TaNiSi (space group F4̄3m, No. 216); PBE; unit cell volume (12 atoms): 182.4 Å³; volume per atom: 15.20 Å³
CdSnSb₂ (space group R3m, No. 160); PET-OMat-S (machine-learned potential); conventional cell volume (hexagonal axes): 437.4 Å³; number of atoms in the cell: 12